Crystal & Symmetry & Case & Method & Result \\
\hline
TiCuPSe5 & P-1 & Br-for-Se substitution, Wyckoff position 2i (0.06, 0.23, 0.53) & r2SCAN+rVV10 with HSE06 band edges & N_unpaired (q = +1) 0.00; N_unpaired (q = 0) 1 \\
TlBa2O7H7 & C2/c & - & r2SCAN shifted to the HSE06 gap & n(589 nm) at 4° from the a axis 1.74; 589 nm index of refraction with vibration direction nearly normal to (001) 1.75; refractive index for 589 nm light polarised parallel to the b-axis 1.76 \\
Sc8C3OSe3 & R-3m & - & r²SCAN & incompressibility 115 GPa \\
Os2SrO6 & P-31m & - & PBEsol & lowest q = 0 optical phonon frequency ν_opt (minus sign if imaginary) 103.9 cm-1 \\
BiCu2LiS4 & I-42m & (001) in-plane biaxial strain of +1.5% & r²SCAN & average volume per atom 21 Å^3/atom \\
BiNi2Sc2 & P4/mbm & - & r²SCAN & ε_2^inter(0.5 eV) 30; ε_2^inter(0.75 eV) 28; ε_2^inter(1 eV) 34; ε_2^inter(1.25 eV) 26; ε_2^inter(1.5 eV) 28; ε_2^inter(2 eV) 23 \\
Zn2MgN2 & P-3m1 & - & r²SCAN & one-dimensional r.m.s. amplitude of vibration of magnesium atoms at 0 K 0.058 angstrom; one-dimensional r.m.s. amplitude of vibration of zinc atoms at 0 K 0.044 angstrom; one-dimensional r.m.s. amplitude of vibration of nitrogen atoms at 0 K 0.057 angstrom \\
K3Sr2NpS6 & C2/m & - & r2SCAN+rVV10 & nearest-neighbour Np–S distance 2.64 angstrom; nearest-neighbour Sr–S distance 2.97 angstrom; nearest-neighbour K–S distance 3.12 angstrom \\
MgAgSb (magnesium silver antimonide) & F-43m & - & r²SCAN & N(E) within ~0.4 eV of E_F 0.117 states/eV per atom \\
TiMoP3O12 & R3c & - & r2SCAN+U & average on-site plus induced spin moment μ_s per Mo 1 Bohr magnetons \\
U3PaCs2O12 & R-3m & - & r²SCAN & DOS at E_F 0.60 per eV per atom \\
Zr3InC2 & P63/mmc & - & r²SCAN & plasma frequency ω_p 3.56 eV; square root of the mean-square Fermi velocity 5.67 ×10⁵ m/s; resistivity–mean free path product (ρλ) 22.8 ×10⁻¹⁶ Ω m²; ω_p,min 1.89 eV; plasma frequency along the direction where it is highest 4.14 eV; electrical resistivity times electron mean free path (ρ·λ) for transport along the best axis 17.1 ×10⁻¹⁶ Ω m² \\